HSE06 + spin-orbit coupling run on HgAs2O6 (P-31m), holes finished: Seebeck coefficient at 300 K and a carrier concentration of 1e+18 cm⁻³ = 735 μV/K, Seebeck coefficient at 300 K and a carrier concentration of 1e+19 cm⁻³ = 536 μV/K, Seebeck coefficient at 300 K and a carrier concentration of 1e+20 cm⁻³ = 339 μV/K, Seebeck coefficient at 300 K and a carrier concentration of 1e+21 cm⁻³ = 147 μV/K
HSE06 + spin-orbit coupling run on tetragonal SrAgSF (P4/nmm, no. 129), n-type conduction finished: Seebeck coefficient at 300 K and a carrier concentration of 1e+18 cm⁻³ = -368 μV/K, Seebeck coefficient at 300 K and a carrier concentration of 1e+19 cm⁻³ = -182 μV/K, Seebeck coefficient at 300 K and a carrier concentration of 1e+20 cm⁻³ = -55 μV/K
r2SCAN + spin-orbit coupling run on tetragonal Zr₂Pt₂InSb (I4̄2d, no. 122), n-type conduction (remark: The undoped crystal's own electrons and holes change the coefficient by 10 μV/K or more up to 10¹⁸ per cm³ at 900 K, and the second set's often at heavier doping and lower temperature too. Those values hang on the gap, and on giving electrons and holes the same relaxation time. HSE06 gives these bands a gap of 1.16 eV) finished: Seebeck coefficient at 300 K and a carrier concentration of 1e+18 cm⁻³ = -610 μV/K, Seebeck coefficient at 300 K and a carrier concentration of 1e+19 cm⁻³ = -412 μV/K, Seebeck coefficient at 300 K and a carrier concentration of 1e+20 cm⁻³ = -216 μV/K, Seebeck coefficient at 300 K and a carrier concentration of 1e+21 cm⁻³ = -55 μV/K
HSE06 + spin-orbit coupling run on tetragonal BiGaO₃ (P4mm, no. 99), n-type conduction finished: Seebeck coefficient at 300 K and a carrier concentration of 1e+18 cm⁻³ = -373 μV/K, Seebeck coefficient at 300 K and a carrier concentration of 1e+19 cm⁻³ = -185 μV/K, Seebeck coefficient at 300 K and a carrier concentration of 1e+20 cm⁻³ = -55 μV/K
HSE06 run on tetragonal TmBi₂O₄Cl (P4/mmm, no. 123), n-type conduction finished: Seebeck coefficient at 300 K and a carrier concentration of 1e+18 cm⁻³ = -334 μV/K, Seebeck coefficient at 300 K and a carrier concentration of 1e+19 cm⁻³ = -152 μV/K, Seebeck coefficient at 300 K and a carrier concentration of 1e+20 cm⁻³ = -42 μV/K
r2SCAN + spin-orbit coupling run on monoclinic KH₃PO₃F (P2₁/c, no. 14), hole-type charge carriers (remark: The holes are so heavy that they may hop rather than move in bands, which the calculation assumes) finished: Seebeck coefficient at 300 K and a carrier concentration of 1e+18 cm⁻³ = 744 μV/K, Seebeck coefficient at 300 K and a carrier concentration of 1e+19 cm⁻³ = 546 μV/K, Seebeck coefficient at 300 K and a carrier concentration of 1e+20 cm⁻³ = 347 μV/K, Seebeck coefficient at 300 K and a carrier concentration of 1e+21 cm⁻³ = 146 μV/K
HSE06 + spin-orbit coupling run on CaGe(PO4)2 (C2/c), holes finished: Seebeck coefficient at 300 K and a carrier concentration of 1e+18 cm⁻³ = 605 μV/K, Seebeck coefficient at 300 K and a carrier concentration of 1e+19 cm⁻³ = 408 μV/K, Seebeck coefficient at 300 K and a carrier concentration of 1e+20 cm⁻³ = 218 μV/K, Seebeck coefficient at 300 K and a carrier concentration of 1e+21 cm⁻³ = 85 μV/K
r2SCAN + spin-orbit coupling run on BaRu2Ge2 (Fddd), holes (remark: The undoped crystal's own electrons and holes change the coefficient by 10 μV/K or more up to 10²¹ per cm³ at 300 K, up to 10²¹ at 600 K and up to 10²¹ at 900 K, and the second set's often at heavier doping and lower temperature too. Those values hang on the overlap, and on giving electrons and holes the same relaxation time. HSE06 gives these bands no gap) finished: Seebeck coefficient at 300 K and a carrier concentration of 1e+18 cm⁻³ = 36 μV/K, Seebeck coefficient at 300 K and a carrier concentration of 1e+19 cm⁻³ = 36 μV/K, Seebeck coefficient at 300 K and a carrier concentration of 1e+20 cm⁻³ = 37 μV/K, Seebeck coefficient at 300 K and a carrier concentration of 1e+21 cm⁻³ = 28 μV/K